Te₂O₅ [P2₁] by DFT (r2SCAN) => B/G ratio 1.17, speed of sound (longitudinal) 4.48 km s⁻¹, sound velocity vT (shear mode) 2.83 km s⁻¹, mean sound velocity vm 3.12 km s⁻¹, Debye characteristic temperature 383 K, minimum lattice thermal conductivity 0.96 W m-1 K-1
Y-Fe-Ga compound Y₃Fe₇Ga₂ [R3̄m] by DFT (r2SCAN) => bulk modulus K 98 GPa